Calculated properties

Compound & Symmetry & Functional & Remark & net magnetic moment per f.u. [μ_B] \\
\hline
CrLa$_{2}$NiO$_{6}$ & R$\bar{3}$ & AM05 & another spin order may be lower & 4.0 \\
Er$_{2}$Ga$_{5}$Rh$_{3}$ & Ibam & r²SCAN & 4f moments left out & 0.00 \\
KCr2F6 & I212121 & r2SCAN+U & - & 0.00 \\
CdGe$_{11}$Sc$_{16}$ & P$\bar{4}$ & r²SCAN & the magnetic order is undecided & 1.46 \\
molybdenum(IV) bromide (MoBr$_{4}$) & C2/m & r2SCAN+rVV10 & another spin order may be lower & 1.0 \\
AlBiGe & Pm & r2SCAN+rVV10 & - & 0.00 \\
CdCs$_{2}$F$_{6}$Ni & P4/mmm & r²SCAN & - & 0.00 \\
VCrPt6 & P4/mmm & HSE & - & 4.23 \\